With r²SCAN+rVV10, we obtain for glassy Al0.45Si0.28Zr0.15Sr0.12Ox (remark: a learned potential made the glass) a density (d) of 3.393 g/cm^3, a modulus of elasticity of 94.812 GPa, an average cation coordination of 4.823, an average bond distance of 1.959 Å and an E_form of -3.237 eV atom⁻¹.
Calculations on La8AsSe3S4 in R-3m, rhombohedral with r²SCAN+rVV10 yield a reflectance at 450 nm of 20 %, a reflectance at 550 nm of 11 %, a reflectance at 633 nm of 33 % and a reflectance at 650 nm of 42 %.
With DFT (r2SCAN), we obtain for Na4CmO4 in C2/m an average Bader volume of Na of 9.4 Å3, a ⟨V_Bader⟩(Cm) of 16.1 Å3 and an average Bader volume of O of 19.2 Å3.
Calculations on the (010) surface of W3B in Cmcm, orthorhombic (outermost layer B, subsurface 2 W) with DFT (r2SCAN) yield a half the trace of the surface stress tensor (tensile positive) of 3.7 N/m.
With HISS, we obtain for α-cristobalite GeO2 in P41212 (+2.25% uniaxial strain along [100]) a calculated direct gap Eg,dir of 6.800 eV, a strain-induced change in total energy of 1.123 meV/atom and a uniaxial stress (tension positive) of 1.112 GPa. Experiment gives unstrained GeO2 (rutile, P42/mnm) an optical gap of 5.35 eV (direct-allowed transition).
With r²SCAN+rVV10, we obtain for ZrSeCl in Pmmn a bulk resistivity times mean free path along the axis where the product is largest of 260 ×10⁻¹⁶ Ω m².
Calculations on the neutral Li_i defect in MnAt2 in C2/m, monoclinic (cell size N_atoms = 36) with r²SCAN+rVV10 yield a max. displacement of host atoms of 0.103 Å.
With DFT (r2SCAN), we obtain for CeNi4B in P6/mmm, hexagonal (remark: metallic, and in good metals electrons carry most of the heat) a ratio of bulk modulus to shear modulus of 2.17, a longitudinal wave velocity of 5.61 km s⁻¹, a transverse speed of sound of 3.00 km s⁻¹, an average elastic wave velocity vm of 3.35 km s⁻¹, a TD of 431 K and a lower limit of lattice thermal conductivity of 1.2 W m⁻¹ K⁻¹.
With DFT (r2SCAN), we obtain for MgPtZn2 in Pmmn, orthorhombic a Vzz at the Mg nucleus of 1.19 ×10²¹ V/m², a magnesium electric field gradient (EFG) asymmetry parameter of 0.12, an absolute value of the nuclear quadrupole coupling constant of magnesium of 5.70 MHz, a highest Mg NQR frequency of 1.71 MHz, a Vzz at the Zn nucleus of -2.46 ×10²¹ V/m² and a zinc electric field gradient (EFG) asymmetry parameter of 0.65.
Calculations on Sr2Pd3CuSn4 in P-4m2, tetragonal with DFT (r2SCAN) yield an absolute value of the nuclear quadrupole coupling constant of copper of 3.10 MHz and a highest Cu NQR frequency of 1.55 MHz.
Calculations on MnNi5Cu6 in Immm, orthorhombic with DFT (PBEsol) yield a min. optical phonon freq. at Γ (imag. as negative) of 124.3 cm-1.
Calculations on HfZrN2IBr in Pm, monoclinic with hybrid DFT (HSE06) yield a calculated E_gap of 2.8 eV.
With DFT (r2SCAN), we obtain for ScGaS3 in Pnma, orthorhombic a ΔE_hull of 3 meV/atom, a cohesive energy of 4.65 eV atom⁻¹ and a theoretical density of 3.03 g/cm^3.
Calculations on Cr2CoIr9 in P4/mmm, tetragonal with DFT (r2SCAN) yield a magnetic moment of 0.0 μB/atom.
With r²SCAN+rVV10, we obtain for cubic AgCl (100) on an orthorhombic Sb2Se3 (100) substrate an ideal work of separation of 0.411 J m-2, a smallest cross-interface atomic separation of 2.63 Å and a dipole-induced potential shift at the interface of 0.721 eV.
Calculations on delafossite copper indium oxide in R-3m, rhombohedral (temperature: 600 K) with DFT (r2SCAN) yield an a-axis lattice thermal conductivity of 11 W m⁻¹ K⁻¹, a κL along b of 11 W m⁻¹ K⁻¹ and a lattice thermal conductivity κl in the c direction of 16 W m⁻¹ K⁻¹.
Calculations on Ca5Mg4 in I4/mmm, tetragonal with DFT (r2SCAN) yield a L* (CIELAB colour) of 88, a CIE 1976 a* coordinate of 0.00, a CIELAB b* of 6 and a metric chroma C*ab of 6.
With DFT (r2SCAN), we obtain for BaCuZnGa in R3m, rhombohedral a volume per atom of 24 Å³/atom.
Calculations on NdRuSn3 in Pm-3n, cubic with DFT (r2SCAN) (remark: metallic, and in good metals electrons carry most of the heat) yield a ratio of bulk modulus to shear modulus of 2.46, a longitudinal wave velocity of 4.18 km s⁻¹, a transverse speed of sound of 2.14 km s⁻¹, an average elastic wave velocity vm of 2.40 km s⁻¹, a TD of 251 K and a lower limit of lattice thermal conductivity of 0.58 W m⁻¹ K⁻¹.
With DFT (r2SCAN), we obtain for Cs3FeSe3 in Cmce, orthorhombic an average iron spin moment with its induced spin polarisation included of 4.7 μB.
With r²SCAN + spin-orbit coupling, we obtain for Sr2CrN3 in P-1 (remark: The undoped crystal's own electrons and holes change the coefficient by 10 μV/K or more up to 10¹⁸ per cm³ at 600 K and up to 10¹⁹ at 900 K, and the second set's often at heavier doping and lower temperature too. Those values, of which some even have their sign reversed, hang on the gap, and on giving electrons and holes the same relaxation time. r2SCAN usually makes a gap too narrow. HSE06 gives these bands a gap of 1.94 eV) a thermopower S (undoped, best-conducting direction, 600 K) of -645 μV/K, a thermopower S (undoped, best-conducting direction, 900 K) of -491 μV/K, a Seebeck coefficient S of the undoped material at 600 K along the axis of second-highest conductivity of -324 μV/K, a Seebeck coefficient S of the undoped material at 900 K along the axis of second-highest conductivity of -242 μV/K, an intrinsic Seebeck coefficient along the least conductive principal axis at 600 K of -206 μV/K and an intrinsic Seebeck coefficient along the least conductive principal axis at 900 K of -258 μV/K.
Calculations on SiO2 (silica) in C222, orthorhombic with DFT (r2SCAN) yield a mean on-site force constant Φii of Si of 800 N/m and a mean on-site force constant Φii of O of 422 N/m.
With r²SCAN+rVV10, we obtain for CoGeOS in P2_1/m, monoclinic a hole effective mass along [010] of 0.48 m₀ and an effective mass of holes in the a direction of 0.71 m₀.
Calculations on Ca3Ag9Al2 in Immm, orthorhombic with DFT (r2SCAN) yield a density of states at the Fermi energy of 0.37 per eV per atom.